DFT results

Within r²SCAN+rVV10, Cs$_2$LiAuCl$_6$ (I4/mmm) is found to have a conventional cell volume (Z = 2) of 556.8 Å³ and a volume per atom of 27.84 Å³.
Within r²SCAN, TiV$_4$C$_4$ (I4/m) is found to have a volume of the unit cell (18 atoms) of 182.2 Å³ and a volume per atom of 10.12 Å³.
TaV2Fe3 (P4/mmm) was studied in r²SCAN, where its unit cell volume (Z = 1) equals 79.20 Å³ and its volume per atom equals 13.20 Å³.
La3Zn2Sn2 (Immm) was studied in r²SCAN, where its volume of the unit cell (Z = 2) equals 401.7 Å³.
Within GGA-PBEsol, Fe$_2$BiSbO$_8$ (Immm) (remark: not the ground state; doubtful) is found to have a conventional cell volume (24 atoms) of 268.4 Å³.
Within MACE-MPA-0 (machine-learned potential), Sn3Bi2Se3Te3 (C2/m) is found to have a unit-cell volume (Z = 2) of 696.8 Å³ and a volume per atom of 31.67 Å³.
MgZn$_4$O$_5$ (I$\bar{4}$) was studied in r²SCAN+D3(BJ)-ATM, where its volume of the conventional unit cell equals 234.2 Å³, its number of formula units Z equals 2 and its volume per atom equals 11.71 Å³.
ScTaRu (Pmmm) was studied in r²SCAN-L, where its unit cell volume (12 atoms) equals 208.4 Å³.
Within r²SCAN+D3(BJ), selenium monosulfide (P1) (remark: doubtful: it relaxed to a cell whose proportions differ from the given one's by over 8%) is found to have a unit cell volume (6 atoms) of 155.5 Å³.
Within PET-OMat-S (machine-learned potential), Sc$_3$Ir$_2$Ni (P4/mmm) is found to have a volume of the unit cell of 99.30 Å³, a number of atoms in the cell of 6 and a volume per atom of 16.55 Å³.
ordered Mg$_{0.5}$Zn$_{0.5}$Se$_{0.5}$S$_{0.5}$ (P3m1) was studied in r²SCAN, where its cell volume V equals 91.20 Å³ and its number of atoms in the cell equals 4.
monoclinic zirconium oxide was studied in GGA-PBE, where its volume of the unit cell equals 143.1 Å³, its number of formula units Z equals 4 and its volume per atom equals 11.92 Å³.